DFT results

Calculations on ZnPbF<sub>6</sub> (R-3) with PBEsol yield a volume of the unit cell (hexagonal axes, Z = 3) of 343.2 Å³.
Calculations on In<sub>4</sub>S<sub>5</sub> (P-3m1) with r2SCAN+rVV10 yield a volume of the unit cell (Z = 1) of 221.0 Å³.
With r2SCAN, we obtain for CsLuC<sub>2</sub>O<sub>6</sub> (C2/c) a volume of the unit cell of 609.1 Å³, a number of formula units Z of 4 and a volume per atom of 15.23 Å³.
With r2SCAN, we obtain for CdZn<sub>3</sub>S<sub>3</sub>Te (P3m1) a volume of the unit cell of 184.2 Å³ and a number of atoms in the cell of 8.
Calculations on Ca<sub>4</sub>Pd<sub>4</sub>Si<sub>3</sub> (C2/c) with r2SCAN yield a volume of the unit cell of 874.3 Å³, a number of atoms in the cell of 44 and a volume per atom of 19.87 Å³.
Calculations on ThGaSi (I-4m2) with r2SCAN+D3(BJ)-ATM yield a volume of the unit cell (Z = 4) of 253.9 Å³.
With MACE-MPA-0 (machine-learned potential), we obtain for theta-alumina a volume of the unit cell of 193.1 Å³ and a number of atoms in the cell of 20.
With PBE, we obtain for AlB2-type magnesium diboride (P6/mmm) a volume of the unit cell of 28.80 Å³, a number of atoms in the cell of 3 and a volume per atom of 9.600 Å³.
With r2SCAN, we obtain for antifluorite potassium telluride a volume of the unit cell (Z = 4) of 548.2 Å³ and a volume per atom of 45.68 Å³.
Calculations on vanadium dioxide (Pnma) with PBEsol yield a volume of the unit cell (12 atoms) of 187.0 Å³.
With rSCAN, we obtain for LuIn<sub>3</sub> (Pm-3m) a volume of the unit cell of 94.43 Å³ and a number of formula units Z of 1.
Calculations on monoclinic Zr2SSeTe2 (Pm, No. 6) with rVV10 yield a volume of the unit cell of 168.4 Å³, a number of formula units Z of 1 and a volume per atom of 28.06 Å³.